Simulation summary

We ran DFT-r2SCAN on trigonal MoTi₂C₂N (P3̄m1) and found that its conventional cell volume is 59.76 Å³ and its number of formula units Z is 1.
We ran DFT-r2SCAN on MgB2C2 (Cmce) and found that its cell volume (Z = 16) is 760.8 Å³.
We ran PET-OMat-S+D3(BJ) (machine-learned potential) on In2TeSe (R3m) and found that its conventional cell volume (hexagonal axes) is 385.1 Å³ and its number of formula units Z is 3.
When Y2Sc2Se3S (Pm) is calculated with DFT-HSE06, the cell volume V (8 atoms) is 170.5 Å³ and the volume per atom is 21.32 Å³.